With r²SCAN + SOC, we obtain for monoclinic KCd2RhF8 in P2/m, monoclinic an energy separation between the VBM and the split-off band of 0.23 eV, a SOC-induced valence-band spin splitting of 0.00 meV, a k-linear spin-splitting coefficient of the valence band of 0.00 eV Å, a SOC-induced conduction-band spin splitting of 0.00 meV and a conduction-band spin-splitting coefficient α of 0.00 eV Å. Calculations on a (110)-oriented cubic Mn2VGa surface in Fm-3m, cubic (Mn2VGa-terminated, with Mn2VGa beneath) with r2SCAN meta-GGA yield an E_vac − EF of 4.47 eV. With r²SCAN with HSE06 band edges, we obtain for Zr on Y's site in spinel Y2MgS4 in Fd-3m (remark: further charges may be stable) a number of unpaired electrons (q = +1) of 0.00 and a number of unpaired electrons (q = 0) of 1. Calculations on tetragonal SnTe2 in I-42d, tetragonal with r²SCAN shifted to the HSE06 gap + SOC yield a computed absorption threshold measured from the band-gap energy of 0.56 eV, a lowest photon energy with direct absorption coefficient α_dir ≥ 10 μm⁻¹ of 1.70 eV, a linear absorption coefficient (direct transitions, 589 nm) of 31 per μm and a photovoltaic efficiency limit of a 0.5 μm film from direct optical transitions of 16.7 %. With r2SCAN meta-GGA, we obtain for monoclinic Y4Mg5Ag in C2/m, monoclinic a density of states at the Fermi level of 0.72 per eV per atom. Calculations on cubic Zr3TiO in Pm-3m, cubic with r2SCAN meta-GGA (remark: metallic, and in good metals electrons carry most of the heat) yield a ratio of bulk modulus to shear modulus of 1.85, a longitudinal sound velocity vL of 6.18 km/s, a transverse sound velocity of 3.46 km/s, a Debye-averaged speed of sound of 3.85 km/s, a Debye temperature (ΘD) of 438 K and a minimum lattice thermal conductivity κ_min of 1.1 W/(m K). Calculations on tetragonal Ti3TcRh2 in P4/mmm, tetragonal with r2SCAN meta-GGA yield an interband part of Im ε(ω) at a photon energy of 0.5 eV of 52, an interband part of Im ε(ω) at a photon energy of 0.75 eV of 32, an interband part of Im ε(ω) at a photon energy of 1 eV of 26, an interband part of Im ε(ω) at a photon energy of 1.25 eV of 27, an interband part of Im ε(ω) at a photon energy of 1.5 eV of 28 and an interband part of Im ε(ω) at a photon energy of 2 eV of 26. With r2SCAN meta-GGA, we obtain for monoclinic TiVS3 in P21/m, monoclinic an elastic constant C46 of 15.3 GPa. Calculations on orthorhombic Y2Si3 in Imm2, orthorhombic with r2SCAN meta-GGA yield a rigidity modulus of 46 GPa and a modulus of elasticity of 117 GPa. Calculations on tetragonal Ru4FeGa5 in P4/mmm, tetragonal with DFT (PBEsol) yield a heat of formation of -0.27 eV/atom. Calculations on a neutral arsenic vacancy (V_As) in monoclinic BaMnAs2O8 in C2/m, monoclinic (simulation box of 36 atoms) with DSH (remark: not the ground state; doubtful) yield a computed width of the largest electronic gap close to EF of 1.908 eV, a computed electronic gap between occupied and empty levels of 1.880 eV, a total spin magnetic moment of the cell of 8 Bohr magnetons and a maximum atom-resolved spin moment of 3.334 Bohr magnetons. With r²SCAN + SOC, we obtain for orthorhombic CdAsP in I212121, orthorhombic (remark: The undoped crystal's own electrons and holes change the coefficient by 10 μV/K or more up to 10¹⁸ per cm³ at 900 K, and the second set's often at heavier doping and lower temperature too. Those values hang on the gap, and on giving electrons and holes the same relaxation time. r2SCAN usually makes a gap too narrow. HSE06 gives these bands a gap of 1.16 eV) an intrinsic carrier concentration ni at T = 600 K of 1.3e+16 per cm³ and an intrinsic carrier concentration ni at T = 900 K of 3.8e+17 per cm³.